Simulation summary

ScZr2Ru4Al (space group R-3m, rhombohedral), Ru-99 Mossbauer data
functional: r2SCAN meta-GGA
mean isomer shift against Ru metal: -0.21 mm/s

Zr6FeRu5 (space group Immm, orthorhombic), Ru-99 Mossbauer data
functional: r2SCAN meta-GGA
mean isomer shift against Ru metal: -0.01 mm/s

ScV4Ru5 (space group P4/mmm), 99Ru Mössbauer spectrum
functional: r2SCAN meta-GGA
mean isomer shift against Ru metal: 0.05 mm/s

Ti3Ru4In (space group R-3m, rhombohedral), Ru-99 Mossbauer data
functional: r2SCAN meta-GGA
mean isomer shift against Ru metal: -0.19 mm/s

Ba4LaRu3O12 (space group Cm, monoclinic), Ru-99 Mossbauer data
functional: r2SCAN meta-GGA
mean isomer shift against Ru metal: -0.11 mm/s